Simulation summary

formula; space group; case; method; result
NiCuAl2; Imm2; +1% biaxial strain in the (001) plane; r2SCAN meta-GGA; "d_max from Al to its first coordination shell 2.773 Å; strain perpendicular to the (001) plane -0.886 %"
GaAlPSb; Pmm2, #25; biaxially strained by +2% in the (010) plane; r2SCAN meta-GGA; "d_max from Al to its first coordination shell 2.655 Å; strain perpendicular to the (010) plane -0.987 %"